Formula  Space group  Functional  Result
Al1 C1 Ta1 Ti1  P63mc  r²SCAN  C 2p PDOS per atom integrated over occupied states 3.3; carbon 2p band centre (filled states only, Fermi level at zero) -4.26 eV
Bi14 O36 Se5  C2  r²SCAN  O 2p PDOS per atom integrated over occupied states 4.9; band center ε_2p − E_VBM of occupied O states -2.55 eV